[r²SCAN] orthorhombic Zr6ZnIn5 (Cmmm): volume of the conventional unit cell = 512.9 Å³, number of formula units Z = 2
[r²SCAN] Pm4N2S3 (C2/m): unit cell volume (Z = 2) = 420.3 Å³
[PBEsol] rhombohedral SnGe3Si6 (R3m): unit cell volume (hexagonal axes) = 663.1 Å³, number of formula units Z = 3
[r²SCAN] cubic CuNi2O4 (Fd-3m): unit cell volume = 533.7 Å³, number of formula units Z = 8